Simulation summary

[DFT-PBEsol] Ag3Te2 (P4mm): volume of the unit cell = 118.5 Å³, number of formula units Z = 1
[DFT-PBEsol] CaCdCu4S8Sn2 (P-42m): unit cell volume (16 atoms) = 339.2 Å³, volume per atom = 21.20 Å³
[PET-OMat-S (machine-learned potential)] CdHgTe2 (Pmc21): unit-cell volume = 293.4 Å³, number of formula units Z = 2
[DFT-r2SCAN] NbO8Ti3 (Pmm2): unit cell volume = 209.7 Å³, number of atoms in the cell = 12
[DFT (LDA)] H6K2MgZn (Fm-3m): volume of the unit cell = 457.0 Å³, number of formula units Z = 4, volume per atom = 11.42 Å³
[HSE06+D3] F3Na4NbS2 (R3m): unit-cell volume (hexagonal axes) = 419.1 Å³, number of atoms in the cell = 30
[MS2] Ta11V4 (P42/mnm): cell volume V (Z = 2) = 500.4 Å³, volume per atom = 16.68 Å³
[DFT-r2SCAN] Cu3PdSc4 (Cmmm): volume of the unit cell (16 atoms) = 276.4 Å³
[DFT-r2SCAN] AsCo24Ir7Sc16 (C2/m): volume of the unit cell = 1381 Å³, number of atoms in the cell = 96
[PET-OMat-S (machine-learned potential)] Co8NiPd2 (C2/m): cell volume (22 atoms) = 258.6 Å³
[r2SCAN+rVV10] germanium monoxide (Pbcm): unit cell volume = 118.7 Å³, number of atoms in the cell = 8
[r2SCAN+rVV10] As2K3Na2Rb (P3m1): cell volume = 260.2 Å³, number of formula units Z = 1, volume per atom = 32.52 Å³
[DFT-r2SCAN] IrO4Ru (P-421m): cell volume = 127.1 Å³, number of formula units Z = 2
[DFT-r2SCAN] CeCo2Si2 (I4/mmm): unit-cell volume (10 atoms) = 152.6 Å³, volume per atom = 15.26 Å³
[DFT-r2SCAN] AuPb (P63/mmc): volume of the conventional unit cell (Z = 2) = 102.3 Å³
[DFT-PBE] lithium thiocyanate (Pnma): unit cell volume (Z = 4) = 264.0 Å³, volume per atom = 16.50 Å³
[DFT-PBEsol] quartz-type aluminum arsenate: unit-cell volume = 249.9 Å³, number of formula units Z = 3, volume per atom = 13.89 Å³
[DFT-HSE06] Nb3V3CoRh (R3): cell volume (hexagonal axes, Z = 3) = 349.1 Å³, volume per atom = 14.54 Å³
[DFT-HSE06] GeHfRu (Pnma): conventional cell volume (Z = 4) = 196.9 Å³, volume per atom = 16.41 Å³
[PET-OMAD-S (machine-learned potential)] KS3SeTeY3 (P-6): unit cell volume (Z = 1) = 353.5 Å³, volume per atom = 39.28 Å³
[DFT-PBEsol] AgAuF5 (P-1): unit cell volume (Z = 1) = 108.7 Å³
[DFT-PBEsol] RhRuSnZn (F-43m): volume of the conventional unit cell = 235.0 Å³, number of formula units Z = 4
[PET-OMat-S (machine-learned potential)] iron distannide (I4/mcm) (remark: not the ground state): unit cell volume = 230.4 Å³, number of atoms in the cell = 12, volume per atom = 19.20 Å³
[HSE06+D3] Sb3AsSe6 (P21/m): cell volume = 517.4 Å³, number of formula units Z = 2